IrWB (space group Pnma) by DFT-r2SCAN -> net moment per formula unit 0.00 μB
HgNa₂SiTe₄ (space group I4̄2m) by r2SCAN+rVV10 -> net magnetic moment 0.00 μB per formula unit
Sn₄V (space group I4̄2m) by DFT-PBEsol -> magnetic moment 0.00 μB per formula unit
V₂Nb₄K₄O₁₇ (space group P3̄m1) by r2SCAN+rVV10 -> net magnetic moment per formula unit 0.00 μB
Sc₄As₂O (space group I4/mmm) by DFT-r2SCAN -> total spin moment 0.00 μB per formula unit
ReMn₃O₆ (space group P2₁/c) by TASK (remark: not the ground state; doubtful: the cells may be in different spin or electronic states, so their differences needn't come from the stated change) -> net magnetic moment per formula unit 14.00 μB
GaSc₄S₃ (space group Pm3̄m) by DFT-r2SCAN -> magnetic moment per formula unit 0.00 μB
double perovskite TaScBa₂O₆ by DFT-r2SCAN -> magnetic moment 0.00 μB/formula unit
ScSiO₃ (space group C2/m) by DFT-r2SCAN -> net magnetic moment per formula unit 0.00 μB
CaNiScO4 (space group P-1) by r2SCAN+U (remark: the magnetic order is undecided) -> total spin moment per formula unit 1.00 μB
Y₂C (space group R3̄m) by DFT (LDA) -> total spin moment per formula unit 0.00 μB
Mn₄LiAsS₃ (space group P3m1) by DFT-r2SCAN -> net magnetic moment per formula unit 0.00 μB
Th₂BaS₄ (space group Cmcm) by DFT-r2SCAN -> total spin moment 0.00 μB/formula unit
NbCuAg₂Te₄ (space group P4̄2m) by DFT-r2SCAN -> total magnetic moment 0.00 μB per formula unit
AlRb₂OHF₅ (space group P2) by r2SCAN+rVV10 -> total magnetic moment 0.00 μB per formula unit
InPd₂Se₃ (space group P3̄m1) by r2SCAN+rVV10 -> magnetic moment per formula unit 0.00 μB